{"compound": "potassium thallium scandium fluoride K2TlSc3F12", "space_group": "R-3m, rhombohedral", "method": "HSE06 hybrid DFT", "calculated bandgap energy [eV]": 6.49}
{"compound": "cerium neptunium zirconium nitride Ce2NpZrN4", "space_group": "P2/m, monoclinic", "method": "r2SCAN meta-GGA", "calculated bandgap energy [eV]": 0.00}
{"compound": "trigonal silver dicyanamide (AgC2N3)", "system": "shear strain of +4.5% between the [0001] and [11-20] directions", "method": "r2SCAN meta-GGA", "calculated bandgap energy [eV]": 3.61}
{"compound": "Ti2AlC MAX phase", "space_group": "P63/mmc, hexagonal", "expt.": "band gap 0 eV (MAX phase, a metal, no gap)", "method": "r2SCAN meta-GGA", "calculated bandgap energy [eV]": 0.00}
{"compound": "SnSe", "space_group": "P21/m", "expt.": "SnSe (orthorhombic distorted rock salt): band gap 0.9 eV (300 K, indirect)", "method": "rev-vdW-DF2", "calculated bandgap energy [eV]": 0.51}
{"compound": "Ba5Bi2 intermetallic", "space_group": "C2/c, monoclinic", "method": "r²SCAN+rVV10", "calculated bandgap energy [eV]": 0.14}
{"compound": "Rb6BaPb8O12", "space_group": "R3", "method": "HSE06 with spin-orbit coupling", "calculated bandgap energy [eV]": 2.02}
{"compound": "Sn4Si2TeSe2S5", "space_group": "P1, triclinic", "method": "G0W0 with spin-orbit coupling", "calculated bandgap energy [eV]": 2.27}
{"compound": "Ta2WS2Se4", "space_group": "P3m1, trigonal", "method": "HSE03", "calculated bandgap energy [eV]": 0.00}
{"compound": "titanium oxide TiO2", "space_group": "Pmmm, orthorhombic", "expt.": "TiO2 (phase not stated): band gap 3.05 eV (at T above 800 K)", "method": "HSE06 hybrid DFT", "calculated bandgap energy [eV]": 2.46}
{"compound": "tin molybdenum nitride SnMoN2", "space_group": "P2/m, monoclinic", "method": "r²SCAN+rVV10", "calculated bandgap energy [eV]": 0.00}
{"compound": "UIrGa5 intermetallic", "space_group": "P4/mmm, tetragonal", "system": "uniaxial strain ε = +1.5% along [100]", "method": "HSE06 hybrid DFT", "calculated bandgap energy [eV]": 0.00}
{"compound": "rubidium calcium cadmium chloride RbCaCdCl5", "space_group": "C2/c, monoclinic", "method": "HSE06 hybrid DFT", "calculated bandgap energy [eV]": 5.53}
{"compound": "Pt2CuAu intermetallic", "space_group": "I4/mmm, tetragonal", "system": "lattice fixed to that of Pt2CuZn", "method": "r²SCAN+SOC", "calculated bandgap energy [eV]": 0.00}
{"compound": "Y3Sb2Se", "space_group": "P-3m1, trigonal", "method": "HSE12s+SOC", "calculated bandgap energy [eV]": 0.00}
{"compound": "rubidium strontium neptunium oxide Rb2SrNpO4", "space_group": "P2/m, monoclinic", "method": "HSE06 hybrid DFT", "calculated bandgap energy [eV]": 3.10}
{"compound": "strontium lead plutonium oxide Sr2PbPuO6", "space_group": "P21/c, monoclinic", "method": "HSE06 hybrid DFT", "calculated bandgap energy [eV]": 1.99}
{"compound": "hafnium palladium germanide Hf2PdGe2", "space_group": "P4/mbm, tetragonal", "system": "(100) facet, 13.1 Å slab", "method": "HSE12", "calculated bandgap energy [eV]": 0.00}
{"compound": "Ni2(SO4)3", "space_group": "R-3", "method": "HSE06 hybrid DFT", "calculated bandgap energy [eV]": 1.03}
{"compound": "cesium rubidium rhenium oxide Cs3Rb2ReO6", "space_group": "C2/m, monoclinic", "method": "r2SCAN meta-GGA", "calculated bandgap energy [eV]": 2.66}
{"compound": "MgBe5S2Te4", "space_group": "P3m1, trigonal", "method": "HSE06 hybrid DFT", "calculated bandgap energy [eV]": 1.44}
{"compound": "iridium phosphide IrP2", "space_group": "Fdd2, orthorhombic", "expt.": "IrP2 (arsenopyrite, P21/c): optical gap 1.1 eV (single crystal, 295 K, contains 0.24 wt% Sn and 0.006 wt% Cu, optical absorption)", "method": "HSE06 hybrid DFT", "calculated bandgap energy [eV]": 1.03}
{"compound": "AcTiO3Cl", "space_group": "C2/m, monoclinic", "method": "HSE06 hybrid DFT", "calculated bandgap energy [eV]": 4.91}
{"compound": "TiBrI2", "space_group": "Ama2", "system": "+2% uniaxial strain along [010]", "method": "rVV10", "calculated bandgap energy [eV]": 0.00}
{"compound": "zinc tin phosphide ZnSnP2", "space_group": "Pna21, orthorhombic", "expt.": "ZnSnP2 (chalcopyrite, I-42d): band gap 1.66 eV (at Γ)", "method": "HSE06 hybrid DFT", "calculated bandgap energy [eV]": 1.72}
{"compound": "thallium nickel oxide TlNi3O6", "space_group": "C2/m, monoclinic", "method": "HSE06 hybrid DFT", "calculated bandgap energy [eV]": 1.72}
{"compound": "BaAu10Sn", "space_group": "Pmmm", "method": "r2SCAN meta-GGA", "calculated bandgap energy [eV]": 0.00}
{"compound": "molybdenum gold selenide Mo2AuSe4", "space_group": "Fd-3m, cubic", "system": "lattice fixed to that of Cr2AuSe4", "method": "HSE03", "calculated bandgap energy [eV]": 0.00}
{"compound": "MgCdSn2P4", "space_group": "I-4", "method": "HSE06 hybrid DFT", "calculated bandgap energy [eV]": 1.72}
{"compound": "4H-ZnS", "system": "5 GPa", "expt.": "ZnS (4H, P63mc) at ambient pressure: band gap 3.85 eV", "method": "GW (G0W0@HSE06)", "calculated bandgap energy [eV]": 4.17}
{"compound": "rhombohedral perovskite KNbO3", "method": "r²SCAN+D3(BJ)", "calculated bandgap energy [eV]": 2.66}
{"compound": "BaSrTe2", "space_group": "P4/mmm", "method": "DFT-LDA", "calculated bandgap energy [eV]": 1.54}